First-principles data

According to MACE-MPA-0 (machine-learned potential), BaVO2H [P4/mmm] has an arithmetic mean of the Voigt and Reuss shear moduli of 51.31 GPa, a polycrystalline Young's modulus (Hill) of 130.8 GPa, a C11 of 156.5 GPa, a C12 of 97.09 GPa, a C13 of 59.97 GPa and a C33 of 136.9 GPa.

According to PBEsol, monoclinic CdSbP [C2, monoclinic] has an arithmetic mean of the Voigt and Reuss shear moduli of 20.19 GPa, a polycrystalline Young's modulus (Hill) of 51.78 GPa, a ν$_{VRH}$ of 0.283, a longitudinal wave speed c$_{L}$ in a polycrystal of 3.417 km/s, a transverse sound velocity v$_{t}$ of the polycrystalline aggregate of 1.881 km/s and a Debye temperature from elastic constants of 211.4 K.

According to PET-OMat-S (machine-learned potential), monoclinic AgCo$_{4}$Ni$_{3}$ [Cm, monoclinic] has an arithmetic mean of the Voigt and Reuss shear moduli of 70.95 GPa, a polycrystalline Young's modulus (Hill) of 187.1 GPa, a ν$_{VRH}$ of 0.319, a longitudinal wave speed c$_{L}$ in a polycrystal of 5.374 km/s, a transverse sound velocity v$_{t}$ of the polycrystalline aggregate of 2.772 km/s and a Debye temperature from elastic constants of 407.2 K.

At the PET-OMat-S (machine-learned potential) level, tetragonal Al$_{4}$Pd$_{5}$La [P4/mmm, tetragonal] shows an arithmetic mean of the Voigt and Reuss shear moduli of 38.92 GPa, a polycrystalline Young's modulus (Hill) of 105.4 GPa, a C11 of 141.7 GPa, a C12 of 107.7 GPa, a C13 of 100.5 GPa and a C33 of 187.9 GPa.

At the PET-OMAD-S (machine-learned potential) level, Zn2Ge2P3Sb [C2] shows an arithmetic mean of the Voigt and Reuss shear moduli of 39.16 GPa, a polycrystalline Young's modulus (Hill) of 99.16 GPa, a ν$_{VRH}$ of 0.266, a longitudinal wave speed c$_{L}$ in a polycrystal of 5.092 km/s, a transverse sound velocity v$_{t}$ of the polycrystalline aggregate of 2.875 km/s and a Debye temperature from elastic constants of 342.4 K.

At the PET-OMat-S (machine-learned potential) level, orthorhombic Ir$_{3}$Pd$_{3}$Cr$_{2}$ [Fmmm, orthorhombic] shows an arithmetic mean of the Voigt and Reuss shear moduli of 125.7 GPa, a polycrystalline Young's modulus (Hill) of 315.6 GPa, a ν$_{VRH}$ of 0.255, a longitudinal wave speed c$_{L}$ in a polycrystal of 5.115 km/s, a transverse sound velocity v$_{t}$ of the polycrystalline aggregate of 2.933 km/s and a Debye temperature from elastic constants of 400.5 K.

According to PET-MAD-S 1.6 (machine-learned potential), rhombohedral AlIn$_{6}$P$_{2}$Sb$_{5}$ [R3m, rhombohedral] has an arithmetic mean of the Voigt and Reuss shear moduli of 22.36 GPa, a polycrystalline Young's modulus (Hill) of 58.18 GPa, a C11 of 79.21 GPa, a C12 of 32.85 GPa, a C13 of 30.06 GPa and a C33 of 95.54 GPa.

According to SevenNet-l3i5 (machine-learned potential), monoclinic Ni$_{7}$Ir$_{3}$ [C2/m, monoclinic] has an arithmetic mean of the Voigt and Reuss shear moduli of 97.15 GPa, a polycrystalline Young's modulus (Hill) of 258.6 GPa, a ν$_{VRH}$ of 0.331, a longitudinal wave speed c$_{L}$ in a polycrystal of 5.280 km/s, a transverse sound velocity v$_{t}$ of the polycrystalline aggregate of 2.654 km/s and a Debye temperature from elastic constants of 388.3 K.

At the HSE06 level, ReCu4In [F-43m] shows an arithmetic mean of the Voigt and Reuss shear moduli of 48.33 GPa, a polycrystalline Young's modulus (Hill) of 131.8 GPa, a C11 of 212.3 GPa, a C12 of 134.6 GPa, a C44 of 55.90 GPa and a ν$_{VRH}$ of 0.363.

At the MACE-MPA-0 (machine-learned potential) level, tetragonal Al$_{4}$InSb$_{5}$ [I$\bar{4}$, tetragonal] shows an arithmetic mean of the Voigt and Reuss shear moduli of 22.88 GPa, a polycrystalline Young's modulus (Hill) of 59.47 GPa, a C11 of 75.06 GPa, a C12 of 33.95 GPa, a C13 of 39.51 GPa and a C33 of 68.68 GPa.

According to PET-MAD-S 1.6 (machine-learned potential), orthorhombic Zn$_{2}$Hg$_{3}$Te$_{5}$ [Imm2, orthorhombic] has an arithmetic mean of the Voigt and Reuss shear moduli of 16.45 GPa, a polycrystalline Young's modulus (Hill) of 43.71 GPa, a ν$_{VRH}$ of 0.329, a longitudinal wave speed c$_{L}$ in a polycrystal of 3.034 km/s, a transverse sound velocity v$_{t}$ of the polycrystalline aggregate of 1.532 km/s and a Debye temperature from elastic constants of 160.3 K.

According to SevenNet-l3i5 (machine-learned potential), tetragonal ZnNi$_{3}$Hf$_{4}$ [P4/mmm, tetragonal] has an arithmetic mean of the Voigt and Reuss shear moduli of 28.04 GPa, a polycrystalline Young's modulus (Hill) of 78.90 GPa, a C11 of 178.2 GPa, a C12 of 118.1 GPa, a C13 of 126.9 GPa and a C33 of 170.7 GPa.